{"compound": "C21H15N3O", "space_group": "P-1", "method": "r2SCAN+rVV10 shifted to the HSE06 gap", "E_onset (direct absorption, α = 1/μm) [eV]": 3.08, "computed absorption onset energy minus bandgap [eV]": 0.06, "E_onset (direct absorption, α = 10/μm) [eV]": 3.11, "α at 589 nm (direct transitions only) [per μm]": 0.00, "maximum theoretical PV efficiency for a 0.5-micrometer-thick absorber (direct absorption only) [%]": 3.1}
{"compound": "Cs3BaMn2Br9", "space_group": "P-3m1", "method": "r2SCAN+U+rVV10 shifted to the HSE06 gap", "E_onset (direct absorption, α = 1/μm) [eV]": 5.04, "computed absorption onset energy minus bandgap [eV]": 0.18, "E_onset (direct absorption, α = 10/μm) [eV]": 5.29, "α at 589 nm (direct transitions only) [per μm]": 0.00, "maximum theoretical PV efficiency for a 0.5-micrometer-thick absorber (direct absorption only) [%]": 0.0}
{"compound": "C2H8Cl3CuN", "space_group": "P-1", "method": "r2SCAN+rVV10 shifted to the HSE06 gap", "E_onset (direct absorption, α = 1/μm) [eV]": 3.03, "computed absorption onset energy minus bandgap [eV]": 0.24, "E_onset (direct absorption, α = 10/μm) [eV]": 3.47, "α at 589 nm (direct transitions only) [per μm]": 0.00, "maximum theoretical PV efficiency for a 0.5-micrometer-thick absorber (direct absorption only) [%]": 3.6}
{"compound": "33R-SiC", "space_group": "R3m", "method": "r2SCAN shifted to the HSE06 gap", "E_onset (direct absorption, α = 1/μm) [eV]": 4.62, "computed absorption onset energy minus bandgap [eV]": 1.74, "E_onset (direct absorption, α = 10/μm) [eV]": 5.40, "α at 589 nm (direct transitions only) [per μm]": 0.00, "maximum theoretical PV efficiency for a 0.5-micrometer-thick absorber (direct absorption only) [%]": 0.0}
{"compound": "CdSiO3", "space_group": "C2/c", "method": "r2SCAN shifted to the HSE06 gap", "E_onset (direct absorption, α = 1/μm) [eV]": 5.04, "computed absorption onset energy minus bandgap [eV]": 0.59, "E_onset (direct absorption, α = 10/μm) [eV]": 6.20, "α at 589 nm (direct transitions only) [per μm]": 0.00, "maximum theoretical PV efficiency for a 0.5-micrometer-thick absorber (direct absorption only) [%]": 0.0}
{"compound": "C24H24N4O4Si", "space_group": "P-1", "method": "r2SCAN+rVV10 shifted to the HSE06 gap", "E_onset (direct absorption, α = 1/μm) [eV]": 4.07, "computed absorption onset energy minus bandgap [eV]": 0.01, "E_onset (direct absorption, α = 10/μm) [eV]": 4.10, "α at 589 nm (direct transitions only) [per μm]": 0.00, "maximum theoretical PV efficiency for a 0.5-micrometer-thick absorber (direct absorption only) [%]": 0.0}
{"compound": "C4H8Br4Si", "space_group": "P-42_1c", "method": "r2SCAN+rVV10 shifted to the HSE06 gap", "E_onset (direct absorption, α = 1/μm) [eV]": 5.54, "computed absorption onset energy minus bandgap [eV]": 0.06, "E_onset (direct absorption, α = 10/μm) [eV]": 5.80, "α at 589 nm (direct transitions only) [per μm]": 0.00, "maximum theoretical PV efficiency for a 0.5-micrometer-thick absorber (direct absorption only) [%]": 0.0}
{"compound": "C19H18OS", "space_group": "P-1", "method": "r2SCAN+rVV10 shifted to the HSE06 gap", "E_onset (direct absorption, α = 1/μm) [eV]": 3.16, "computed absorption onset energy minus bandgap [eV]": 0.07, "E_onset (direct absorption, α = 10/μm) [eV]": 3.17, "α at 589 nm (direct transitions only) [per μm]": 0.00, "maximum theoretical PV efficiency for a 0.5-micrometer-thick absorber (direct absorption only) [%]": 2.5}
{"compound": "NaLaCdBr6", "space_group": "P-31c", "method": "r2SCAN+rVV10 shifted to the HSE06 gap", "E_onset (direct absorption, α = 1/μm) [eV]": 4.69, "computed absorption onset energy minus bandgap [eV]": 0.10, "E_onset (direct absorption, α = 10/μm) [eV]": 5.02, "α at 589 nm (direct transitions only) [per μm]": 0.00, "maximum theoretical PV efficiency for a 0.5-micrometer-thick absorber (direct absorption only) [%]": 0.0}
{"compound": "C13H18Cl2FeN4O", "space_group": "P1", "method": "r2SCAN+rVV10 shifted to the HSE06 gap", "E_onset (direct absorption, α = 1/μm) [eV]": 3.72, "computed absorption onset energy minus bandgap [eV]": 0.66, "E_onset (direct absorption, α = 10/μm) [eV]": 5.00, "α at 589 nm (direct transitions only) [per μm]": 0.00, "maximum theoretical PV efficiency for a 0.5-micrometer-thick absorber (direct absorption only) [%]": 0.8}
{"compound": "Pb2Cd3(SeO3)4I2", "space_group": "P2/c", "method": "r2SCAN shifted to the HSE06 gap", "E_onset (direct absorption, α = 1/μm) [eV]": 4.11, "computed absorption onset energy minus bandgap [eV]": 0.14, "E_onset (direct absorption, α = 10/μm) [eV]": 4.60, "α at 589 nm (direct transitions only) [per μm]": 0.00, "maximum theoretical PV efficiency for a 0.5-micrometer-thick absorber (direct absorption only) [%]": 0.0}
{"compound": "CsK2B4PO10", "space_group": "P-1", "method": "r2SCAN shifted to the HSE06 gap", "E_onset (direct absorption, α = 1/μm) [eV]": 7.52, "computed absorption onset energy minus bandgap [eV]": 0.84, "E_onset (direct absorption, α = 10/μm) [eV]": 8.20, "α at 589 nm (direct transitions only) [per μm]": 0.00, "maximum theoretical PV efficiency for a 0.5-micrometer-thick absorber (direct absorption only) [%]": 0.0}
{"compound": "C12H17NO7", "space_group": "C2", "method": "r2SCAN+rVV10 shifted to the HSE06 gap", "E_onset (direct absorption, α = 1/μm) [eV]": 6.72, "computed absorption onset energy minus bandgap [eV]": 0.17, "E_onset (direct absorption, α = 10/μm) [eV]": 7.70, "α at 589 nm (direct transitions only) [per μm]": 0.00, "maximum theoretical PV efficiency for a 0.5-micrometer-thick absorber (direct absorption only) [%]": 0.0}
{"compound": "RbY(SeO4)2", "space_group": "P-3m1", "method": "r2SCAN shifted to the HSE06 gap", "E_onset (direct absorption, α = 1/μm) [eV]": 6.67, "computed absorption onset energy minus bandgap [eV]": 0.59, "E_onset (direct absorption, α = 10/μm) [eV]": 7.17, "α at 589 nm (direct transitions only) [per μm]": 0.00, "maximum theoretical PV efficiency for a 0.5-micrometer-thick absorber (direct absorption only) [%]": 0.0}
{"compound": "RbAg2Pb2F7", "space_group": "Immm", "method": "r2SCAN shifted to the HSE06 gap", "E_onset (direct absorption, α = 1/μm) [eV]": 4.29, "computed absorption onset energy minus bandgap [eV]": 1.52, "E_onset (direct absorption, α = 10/μm) [eV]": 4.86, "α at 589 nm (direct transitions only) [per μm]": 0.00, "maximum theoretical PV efficiency for a 0.5-micrometer-thick absorber (direct absorption only) [%]": 0.0}
{"compound": "C18H24Cl2N4O2", "space_group": "P-1", "method": "r2SCAN+rVV10 shifted to the HSE06 gap", "E_onset (direct absorption, α = 1/μm) [eV]": 4.73, "computed absorption onset energy minus bandgap [eV]": 0.12, "E_onset (direct absorption, α = 10/μm) [eV]": 4.86, "α at 589 nm (direct transitions only) [per μm]": 0.00, "maximum theoretical PV efficiency for a 0.5-micrometer-thick absorber (direct absorption only) [%]": 0.0}
{"compound": "TiSn6F16", "space_group": "C2/c", "method": "r2SCAN+rVV10 shifted to the HSE06 gap", "E_onset (direct absorption, α = 1/μm) [eV]": 3.57, "computed absorption onset energy minus bandgap [eV]": 0.03, "E_onset (direct absorption, α = 10/μm) [eV]": 5.52, "α at 589 nm (direct transitions only) [per μm]": 0.00, "maximum theoretical PV efficiency for a 0.5-micrometer-thick absorber (direct absorption only) [%]": 1.0}
{"compound": "Cs3BiCl6", "space_group": "C2/c", "method": "r2SCAN+rVV10 shifted to the HSE06 gap", "E_onset (direct absorption, α = 1/μm) [eV]": 4.87, "computed absorption onset energy minus bandgap [eV]": 0.20, "E_onset (direct absorption, α = 10/μm) [eV]": 5.02, "α at 589 nm (direct transitions only) [per μm]": 0.00, "maximum theoretical PV efficiency for a 0.5-micrometer-thick absorber (direct absorption only) [%]": 0.0}
{"compound": "BaCa2(CO3)2F2", "space_group": "Cmcm", "method": "r2SCAN shifted to the HSE06 gap", "E_onset (direct absorption, α = 1/μm) [eV]": 7.30, "computed absorption onset energy minus bandgap [eV]": 0.52, "E_onset (direct absorption, α = 10/μm) [eV]": 8.45, "α at 589 nm (direct transitions only) [per μm]": 0.00, "maximum theoretical PV efficiency for a 0.5-micrometer-thick absorber (direct absorption only) [%]": 0.0}
{"compound": "MgIn6Cl8", "space_group": "R-3", "method": "r2SCAN+rVV10 shifted to the HSE06 gap", "E_onset (direct absorption, α = 1/μm) [eV]": 3.12, "computed absorption onset energy minus bandgap [eV]": 0.02, "E_onset (direct absorption, α = 10/μm) [eV]": 3.15, "α at 589 nm (direct transitions only) [per μm]": 0.00, "maximum theoretical PV efficiency for a 0.5-micrometer-thick absorber (direct absorption only) [%]": 3.3}
{"compound": "ZnPdO3", "space_group": "R-3", "method": "r2SCAN shifted to the HSE06 gap", "E_onset (direct absorption, α = 1/μm) [eV]": 2.90, "computed absorption onset energy minus bandgap [eV]": 0.14, "E_onset (direct absorption, α = 10/μm) [eV]": 3.16, "α at 589 nm (direct transitions only) [per μm]": 0.00, "maximum theoretical PV efficiency for a 0.5-micrometer-thick absorber (direct absorption only) [%]": 5.4}
{"compound": "FeIn2Cl8", "space_group": "C2/m", "method": "r2SCAN+U+rVV10 shifted to the HSE06 gap", "E_onset (direct absorption, α = 1/μm) [eV]": 4.13, "computed absorption onset energy minus bandgap [eV]": 0.72, "E_onset (direct absorption, α = 10/μm) [eV]": 4.35, "α at 589 nm (direct transitions only) [per μm]": 0.00, "maximum theoretical PV efficiency for a 0.5-micrometer-thick absorber (direct absorption only) [%]": 0.1}
{"compound": "ErBiW2O9", "space_group": "Pnma", "method": "r2SCAN shifted to the HSE06 gap", "remark": "4f levels left out", "E_onset (direct absorption, α = 1/μm) [eV]": 4.49, "computed absorption onset energy minus bandgap [eV]": 0.30, "E_onset (direct absorption, α = 10/μm) [eV]": 4.98, "α at 589 nm (direct transitions only) [per μm]": 0.00, "maximum theoretical PV efficiency for a 0.5-micrometer-thick absorber (direct absorption only) [%]": 0.0}
{"compound": "Ba3Ga2Se6", "space_group": "C2/c", "method": "r2SCAN+rVV10 shifted to the HSE06 gap", "E_onset (direct absorption, α = 1/μm) [eV]": 3.32, "computed absorption onset energy minus bandgap [eV]": 0.38, "E_onset (direct absorption, α = 10/μm) [eV]": 3.67, "α at 589 nm (direct transitions only) [per μm]": 0.00, "maximum theoretical PV efficiency for a 0.5-micrometer-thick absorber (direct absorption only) [%]": 2.2}